Calculated properties

Cr<sub>2</sub>VNb<sub>5</sub> (C2, No. 5); PET-OMat-S (machine-learned potential); G<sub>VRH</sub>: 23.94 GPa; aggregate Young's modulus Y (VRH): 68.81 GPa; maximum zone-centre vibrational frequency of the computational cell: 258.6 cm⁻¹; alloy formation enthalpy from the Immm parent compounds V<sub>3</sub>Cr and Nb<sub>3</sub>Cr: 20.92 meV atom⁻¹; Poisson's ratio from the Hill-averaged bulk and shear moduli: 0.437; polycrystalline longitudinal sound velocity: 5.172 km s⁻¹
Sr<sub>5</sub>Se<sub>2</sub>S<sub>2</sub>Te (Immm, No. 71); PET-OMat-S (machine-learned potential); G<sub>VRH</sub>: 26.55 GPa; aggregate Young's modulus Y (VRH): 65.34 GPa; Poisson's ratio from the Hill-averaged bulk and shear moduli: 0.231; polycrystalline longitudinal sound velocity: 4.259 km s⁻¹; transverse sound velocity v<sub>t</sub> of the polycrystalline aggregate: 2.520 km s⁻¹; Debye temperature Θ<sub>D</sub> from the average sound velocity: 263.7 K
Li2HgGeS3Se (Cm); PBEsol; G<sub>VRH</sub>: 15.82 GPa; aggregate Young's modulus Y (VRH): 42.10 GPa; Poisson's ratio from the Hill-averaged bulk and shear moduli: 0.331; polycrystalline longitudinal sound velocity: 3.778 km s⁻¹; transverse sound velocity v<sub>t</sub> of the polycrystalline aggregate: 1.899 km s⁻¹
Y4BiS3 (I4/mmm); PET-OMat-S (machine-learned potential); G<sub>VRH</sub>: 35.51 GPa; aggregate Young's modulus Y (VRH): 92.39 GPa; elastic constant C<sub>11</sub>: 181.9 GPa; elastic constant C<sub>12</sub>: 21.69 GPa; elastic constant C<sub>13</sub>: 24.11 GPa; elastic constant C<sub>33</sub>: 191.9 GPa
4H-Si (P63/mmc); r²SCAN; G<sub>VRH</sub>: 68.80 GPa; aggregate Young's modulus Y (VRH): 167.1 GPa; elastic constant C<sub>11</sub>: 198.1 GPa; elastic constant C<sub>12</sub>: 54.57 GPa; elastic constant C<sub>13</sub>: 38.55 GPa [experiment: Si (Fd-3m): shear modulus = 64.1 GPa; Si (phase not stated): Young's modulus = 160 GPa (membrane material)]
BaMgB2O5 (C2); PBEsol; G<sub>VRH</sub>: 25.98 GPa; aggregate Young's modulus Y (VRH): 67.66 GPa; Poisson's ratio from the Hill-averaged bulk and shear moduli: 0.302; polycrystalline longitudinal sound velocity: 4.942 km s⁻¹; transverse sound velocity v<sub>t</sub> of the polycrystalline aggregate: 2.632 km s⁻¹
cadmium(II) telluride (Cmc2<sub>1</sub>, No. 36); PBEsol; G<sub>VRH</sub>: 13.61 GPa; aggregate Young's modulus Y (VRH): 36.79 GPa; Poisson's ratio from the Hill-averaged bulk and shear moduli: 0.352; polycrystalline longitudinal sound velocity: 3.198 km s⁻¹; transverse sound velocity v<sub>t</sub> of the polycrystalline aggregate: 1.529 km s⁻¹; Debye temperature Θ<sub>D</sub> from the average sound velocity: 157.7 K [experiment: CdTe (F-43m): shear modulus = 14.2 GPa, Debye temperature = 162.7 K (single crystal, from elastic constants); CdTe (zincblende, F-43m): Young's modulus = 37 GPa, Poisson's ratio = 0.41, longitudinal speed of sound = 3.4 km/s (300 K), transverse speed of sound = 1.7 km/s (300 K)]
SnGeSi<sub>2</sub>O<sub>8</sub> (Pm, No. 6); SevenNet-l3i5 (machine-learned potential); G<sub>VRH</sub>: 138.3 GPa; aggregate Young's modulus Y (VRH): 346.7 GPa; Poisson's ratio from the Hill-averaged bulk and shear moduli: 0.253